{"compound": "TiZnAl", "space_group": "Immm", "method": "AM05", "cell volume V (Z = 4) [Å³]": 180.4, "volume per atom [Å³]": 15.04}
{"compound": "Sc8TaSbS4", "space_group": "Amm2, orthorhombic", "method": "PET-MAD-S 1.6 (machine-learned potential)", "cell volume V (Z = 2) [Å³]": 580.0}
{"compound": "KTlF4", "space_group": "P2/c, monoclinic", "method": "r2SCAN meta-GGA", "cell volume V (Z = 2) [Å³]": 184.8}
{"compound": "WB2O6", "space_group": "Cm, monoclinic", "method": "r2SCAN meta-GGA", "cell volume V [Å³]": 269.1, "number of formula units Z": 2}
{"compound": "Ni4Cu3Al", "space_group": "I4/mmm", "method": "SevenNet-0 (machine-learned potential)", "cell volume V [Å³]": 182.3, "number of formula units Z": 2}
{"compound": "HfCrGa5", "space_group": "P4/mmm", "method": "r2SCAN meta-GGA", "cell volume V [Å³]": 117.0, "number of atoms in the cell": 7}
{"compound": "Na4Be4As3P", "space_group": "I4mm, tetragonal", "method": "r2SCAN-L", "cell volume V [Å³]": 401.2, "number of formula units Z": 2, "volume per atom [Å³]": 16.72}
{"compound": "LuYAl2O6", "space_group": "R32", "method": "MS2", "cell volume V (hexagonal axes, 30 atoms) [Å³]": 297.6}
{"compound": "RbGaBiH", "space_group": "P3m1", "method": "MACE-MPA-0 (machine-learned potential)", "cell volume V (Z = 1) [Å³]": 113.4}
{"compound": "TaNbReB", "space_group": "Amm2, orthorhombic", "method": "DFT (PBE)", "cell volume V (Z = 4) [Å³]": 223.2}
{"compound": "CeThO4", "space_group": "P4/mmm", "method": "r2SCAN meta-GGA", "cell volume V (Z = 1) [Å³]": 84.24}
{"compound": "Sr3Pd2Sn3", "space_group": "C2/m, monoclinic", "method": "r2SCAN meta-GGA", "cell volume V (16 atoms) [Å³]": 452.0}